DFT results

SrLaZnIn (space group F-43m) by PBEsol => lowest ω_opt(Γ) (< 0 if imaginary) 74.58 cm^-1, electron-phonon interaction constant lambda 0.583, electronic MFP λe (T = 300 K) 5.635 nm